Ba₃₁O₃₀(OH)Br [C2, #5]
functional: DFT-r2SCAN
conventional cell volume (128 atoms): 2751 Å³

LaAg₂Zn₃ [P6/mmm, #191]
functional: DFT-r2SCAN
cell volume (6 atoms): 115.1 Å³

ZnCd₃Te₄ [Amm2, #38]
functional: PET-OMat-S (machine-learned potential)
unit-cell volume (16 atoms): 553.6 Å³
volume per atom: 34.60 Å³

C₆H₆N₂O₄S [Cc, #9]
functional: r2SCAN+D3(BJ)
cell volume V (76 atoms): 757.8 Å³
volume per atom: 9.972 Å³

MoN (molybdenum mononitride) [P6₃/mmc, #194]
functional: DFT-r2SCAN
unit-cell volume (8 atoms): 79.90 Å³

Zr2Se3Te [C2/m]
functional: rVV10
cell volume: 661.7 Å³
number of atoms in the cell: 24

CrFeRhGe [F4̄3m, #216]
functional: WC
cell volume: 200.5 Å³
number of formula units Z: 4

Zr₁₀WSb₅ [I422, #97]
functional: DFT-r2SCAN
unit cell volume: 706.2 Å³
number of formula units Z: 2